formula, symmetry, case, functional, result
Mn1 N3 Th2, Immm, "double counting: following, bands: pbesol, kelvin: 600", PBEsol+DMFT at 600 K, "minimum of the magnetic-ion character at the VBM and at the CBM (DMFT, 0 if gapless or if the gap is set by a wide band) 0.00 %"
Ag10 O13 Si4, P-1, "P dopant on a Si site (P_{Si}), Wyck. 2i, x/a = 0.07, y/b = 0.97, z/c = 0.25", r2SCAN with HSE06 band edges, E(+1/0) - E_VBM 1.58 eV; donor ionization energy (+1/0) 0.05 eV